Boltzmann equation in r2SCAN+rVV10 gives Ba1 Cl5 Gd1 in C2/c (remark: without scattering by spins) a κL anisotropy (max/min) at 300 K from the r²SCAN phonon BTE of 1.82, a lattice thermal conductivity along the least conductive direction at 300 K (BTE, r2SCAN) of 0.68 W/(m K) and a r²SCAN+rVV10 κl,avg at T = 300 K of 0.918 W/(m K). Boltzmann equation in r2SCAN+rVV10 predicts that InAl7As8 in F-43m has a κL anisotropy (max/min) at 300 K from the r²SCAN phonon BTE of 1.00, a lattice thermal conductivity along the least conductive direction at 300 K (BTE, r2SCAN) of 35.88 W/(m K), an average phonon broadening relative to mode frequency at 300 K from the BTE with the r2SCAN functional of 0.33 % and a r²SCAN+rVV10 κl,avg at T = 300 K of 35.9 W/(m K). Boltzmann equation in r2SCAN gives Ir1 La6 O12 in R-3 (remark: without scattering by spins) a κL anisotropy (max/min) at 300 K from the r²SCAN phonon BTE of 1.26, a lattice thermal conductivity along the least conductive direction at 300 K (BTE, r2SCAN) of 3.71 W/(m K) and a Tr(κL)/3 (r2SCAN, T = 300 K) of 4 W/(m K). Boltzmann equation in r2SCAN predicts that stannite Cu2HgGeTe4 in I-42m (remark: without scattering by electrons) has a κL anisotropy (max/min) at 300 K from the r²SCAN phonon BTE of 1.25, a smallest principal value of the lattice thermal conductivity tensor at 300 K calculated with the r²SCAN functional of 2.27 W/(m K) and a r2SCAN BTE lattice thermal conductivity at 300 K, averaged over x, y and z of 2.66 W/(m K). Boltzmann equation in r2SCAN predicts that Al2 Rh2 Ru2 Ti1 Zr1 in I-42d (remark: without scattering by electrons) has a κL anisotropy (max/min) at 300 K from the r²SCAN phonon BTE of 1.12, a lattice thermal conductivity along the least conductive direction at 300 K (BTE, r2SCAN) of 16.44 W/(m K) and a Tr(κL)/3 (r2SCAN, T = 300 K) of 17.7 W/(m K).